## Y2NiIr in P2_1/m, monoclinic
DFT-r2SCAN results
K0: 95 GPa

## ScFe4B in P6/mmm, hexagonal
DFT-r2SCAN results
K0: 162 GPa

## CaPd9In2 in P4/mmm, tetragonal
DFT-r2SCAN results
K0: 138 GPa

## Hf3PdCu2Al3 in P-62m, hexagonal
DFT-r2SCAN results
K0: 147 GPa

## CaMg2S3 in P-3m1, trigonal
DFT-PBEsol results
K0: 72 GPa

## gamma'-molybdenum monocarbide
r2SCAN0 results
K0: 387 GPa

## Ag3NOF8 in P4/n
r2SCAN+rVV10 results
K0: 43 GPa

## VNi6Si in P4/mmm, tetragonal
DFT-r2SCAN results
K0: 238 GPa

## ScTi2Ru3 in P4/mmm, tetragonal
DFT-r2SCAN results
K0: 200 GPa

## ordered BaSe0.8Te0.2 in I4/m, tetragonal, in the unit cell of Sr5Se4Te
PET-OMat-S (machine-learned potential) results
K0: 66 GPa

## RuSe2 in Pa-3
DFT-r2SCAN results
K0: 149 GPa

## Zr6TlAl in P4/mmm, tetragonal
DFT-r2SCAN results
K0: 102 GPa

## Lu3Ga5O12 in Ia-3d
DFT-r2SCAN results
K0: 183 GPa

## double perovskite Cs2KTbCl6
r2SCAN+rVV10 results
K0: 21 GPa

## MnFe2Ge3 in Cmmm, orthorhombic
DFT-r2SCAN results
K0: 108 GPa

## Sr3SnS in Pm-3m, cubic
DFT-r2SCAN results
K0: 35 GPa

## Sr3AsBr3 in Pm-3m, cubic
DFT-PBEsol results
K0: 33 GPa

## CaLa2ZrO6 in R-3, rhombohedral
DFT-PBEsol results
K0: 100 GPa

## Ca2ScVO6 in P2_1/c, monoclinic
DFT-r2SCAN results
K0: 175 GPa

## pyrochlore calcium pyrotantalate
DFT-r2SCAN results
K0: 164 GPa

## Y3P2S in Immm, orthorhombic
DFT-r2SCAN results
K0: 93 GPa

## CsCl-type TmCd in Pm-3m, cubic
DFT-HSE06 results
K0: 63 GPa

## BaIrGa4 in Pmma
DFT-r2SCAN results
K0: 62 GPa

## Ag2FeSbO6 in P2_1/c, monoclinic
r2SCAN+U results
K0: 162 GPa